First-principles data

We ran r2SCAN meta-GGA on Mg4Pt2Cu (space group No. 166) and found that its plasma frequency is 5.60 eV, its √⟨v_F²⟩ is 7.68 ×10⁵ m/s, its interconnect figure of merit ρλ is 12.9 ×10⁻¹⁶ Ω m², its lowest Drude plasma frequency is 4.71 eV, its highest plasma frequency ωp in any direction is 6.00 eV and its resistivity scaling figure of merit ρλ for the best axis is 11.7 ×10⁻¹⁶ Ω m².
We ran r2SCAN meta-GGA on Ca4AuZn3 (space group No. 25) and found that its elastic tensor component C11 is 46.3 GPa, its elastic tensor component C12 is 30.9 GPa, its elastic tensor component C13 is 30.7 GPa, its elastic tensor component C22 is 67.4 GPa, its elastic tensor component C23 is 29.6 GPa and its elastic tensor component C33 is 57.8 GPa.
We ran r2SCAN+U on Na4CuO3 (space group No. 9) and found that its E_hull is 28 meV/atom and its mass per unit volume is 2.93 g/cm3.
We ran r2SCAN+rVV10 on C6H38B2MgN18 (space group No. 148) and found that its mh* (ab plane) is 6.5 m_0 and its hole effective mass along [001] is 15 m_0.
When InGaBiAs (space group No. 25) (3/3 superlattice) is calculated with r2SCAN meta-GGA, the atomic volume is 30.1 Å³ per atom.
We ran r2SCAN+U+rVV10 on CoPa6Br15 (space group No. 229) and found that its ⟨V_Bader⟩(Co) is 23.3 Å3, its ⟨V_Bader⟩(Pa) is 22.2 Å3 and its ⟨V_Bader⟩(Br) is 37.6 Å3.
We ran rVV10 on a 2D sheet of Mo2SeTe3 (space group No. 10) (thickness 1 layer) (remark: doubtful) and found that its conduction band minimum below the vacuum level is 3.85 eV.
When the GaAs–In0.1875Al0.0625Ga0.75As heterointerface on a (001) GaAs substrate is calculated with HSE06 + spin-orbit coupling, the conduction band lineup (In0.1875Al0.0625Ga0.75As measured from GaAs) is -0.135 eV, the valence band lineup (GaAs measured from In0.1875Al0.0625Ga0.75As) is -0.0471 eV, the theoretical bandgap of GaAs is 1.30 eV and the theoretical bandgap of In0.1875Al0.0625Ga0.75As is 1.12 eV.
We ran DFT (PBEsol) on Cd4SSe2Te (space group No. 12) and found that its D(E) averaged from about 0.2 eV below to about 0.2 eV above EF is 0.177 states/eV per atom.
We ran r2SCAN+rVV10 on a-(HfO2)0.83(WO3)0.17 (remark: a learned potential made the glass) and found that its high-frequency dielectric constant ε∞ is 4.18 and its relative permittivity εr (static) is 18.5.
When Sc3Pd3Al2 (space group No. 193) is calculated with r2SCAN meta-GGA, the Sc–Pd nearest-neighbor distance is 2.66 Å and the distance between nearest aluminum atoms is 2.68 Å.
We ran r2SCAN meta-GGA on BaP8 (space group No. 2) and found that its Pugh ratio (K/G) is 1.45, its speed of sound (longitudinal) is 5.02 km/s, its shear wave velocity is 3.01 km/s, its average sound velocity is 3.33 km/s, its ΘD is 351 K and its κ_min is 0.77 W/m-K.
We ran r2SCAN+rVV10 with HSE06 band edges on a H interstitial (H_i) in Ba2SeS (space group No. 166) and found that its ε(1+/1-) − Ev is 1.82 eV and its Ec − ε(1+/1-) is 1.08 eV.
We ran r2SCAN+U on NaMnMoF6 (space group No. 163) and found that its E_hull is 19 meV/atom and its mass per unit volume is 3.84 g/cm3.
We ran HSE06 hybrid DFT on a neutral missing Pb atom (v_Pb) (next to 1 S, 2 Se and 2 Te) in Pb6S4SeTe (space group No. 8) (36-atom supercell) and found that its theoretical largest energy gap near the Fermi level is 1.321 eV and its theoretical occupied-unoccupied gap is 1.321 eV.
We ran HSE06 + spin-orbit coupling on holes in Ag2CdSnS4 (space group I-42m) and found that its thermopower S with 1e+18 carriers/cm³ at 300 K is 550 μV K⁻¹, its thermopower S with 1e+19 carriers/cm³ at 300 K is 354 μV K⁻¹, its thermopower S with 1e+20 carriers/cm³ at 300 K is 174 μV K⁻¹ and its thermopower S with 1e+21 carriers/cm³ at 300 K is 66 μV K⁻¹.
We ran r2SCAN with HSE06 band edges on substitutional Li on the Mg site (Li_Mg) in MgZn4S5 (space group No. 156) (1a site, fractional coordinates 0, 0, 0, growth limit where the defect forms most readily) (remark: further charges may be stable) and found that its defect formation energy at the valence band maximum (q = +1) is 1.54 eV, its defect formation energy at the valence band maximum (q = 0) is 1.03 eV and its defect formation energy at the valence band maximum (q = -1) is 1.50 eV.
When MgBiO3 (space group R-3) (+2% biaxial strain in the (10-10) plane, other dimensions held) is calculated with HSE06 hybrid DFT, the mean NN distance is 2.103 Å, the shortest Bi nearest-neighbour distance is 2.127 Å and the d_max from Bi to its first coordination shell is 2.378 Å.
We ran r2SCAN0 on Au2ZnSiS4 (space group Pmn21) (-3.6% biaxial strain in the (001) plane) and found that its theoretical electronic band gap is 3.30 eV.
When a (10-11)-oriented KYbS2 surface (space group No. 166) (outermost layer a half layer of K, subsurface S) is calculated with r2SCAN meta-GGA, the specific surface energy is 0.61 J m⁻².
We ran B3LYP on CdI2-type TiCl2 (space group No. 164) (remark: it relaxed far from the starting structure) and found that its theoretical smallest direct band-gap energy Eg,dir is 3.18 eV.
When KLiCuPO4 (space group No. 145) is calculated with HSE06 hybrid DFT, the formation energy per atom is -1.99 eV per atom.
When SnSi2Ge3 (space group P3m1) (-1% biaxial strain in the (0001) plane) is calculated with GFN1-xTB (tight binding), the energy relative to the unstrained structure is 2.269 meV/atom and the average in-plane normal stress (+ tensile, − compressive) is -1.416 GPa.
When Ba3RuSb2O6 (space group No. 164) is calculated with DFT (PBEsol), the theoretical electronic band gap is 0.00 eV.
We ran r2SCAN+rVV10 on the interface between Al(111) and Al-terminated LiAlO2(101) and found that its vertical distance across the interface is 1.78 Å.
When CaCo4B4 (space group P42/n) is calculated with r2SCAN + spin-orbit coupling, the spin contribution to the magnetization is 0.11 T.
When LuCdSn (space group No. 139) is calculated with r2SCAN meta-GGA, the reflectance at 450 nm is 53 %, the reflectance at 550 nm is 53 %, the reflectance at 633 nm is 49 % and the reflectance at 650 nm is 48 %.
When Cs5IO6 (space group No. 12) is calculated with r2SCAN meta-GGA, the electron effective mass for density of states calculations is 0.47 m_0, the CB effective density of states at 300 K is 8e+18 cm^-3, the CB1–CB2 separation is 1.85 eV, the effective mass of a hole (m*h) is 6.1 m_0, the hole DOS effective mass is 11 m_0 and the effective DOS Nv (T = 300 K) is 8.5e+20 cm^-3.
When Ag5Ga (space group No. 12) is calculated with r2SCAN meta-GGA, the modulus of elasticity in shear is 21.8 GPa, the Young's modulus (Y) is 61.1 GPa, the Poisson ratio (ν) is 0.40, the mass per unit volume is 9.89 g/cm3, the incompressibility K is 101 GPa and the universal anisotropy factor AU is 4.0.
When La2CuInS5 (space group Pnma) is calculated with r2SCAN meta-GGA, the mean force-constant self-term for La is 117 N/m, the mean force-constant self-term for Cu is 60 N/m, the mean force-constant self-term for In is 112 N/m and the mean force-constant self-term for S is 105 N/m.
We ran a dielectric-dependent hybrid + spin-orbit coupling on the KNb0.5Ta0.5O3–AgTaO3 heterointerface on a (001) SrTiO3 substrate (remark: this method failed a lab check: barrier for electrons) and found that its conduction band lineup (AgTaO3 measured from KNb0.5Ta0.5O3) is 0.570 eV.
When La6ZnGe2S14 (space group No. 143) is calculated with r2SCAN meta-GGA (remark: signs depend on the cell's orientation), the ionic Pockels coefficient r13 is -1.39 pm/V, the ionic Pockels coefficient r51 is -0.08 pm/V, the ionic Pockels coefficient r22 is -0.08 pm/V, the ionic Pockels coefficient r33 is 0.70 pm/V, the ionic Pockels coefficient r41 is 0.16 pm/V and the ionic Pockels coefficient r11 is -0.07 pm/V.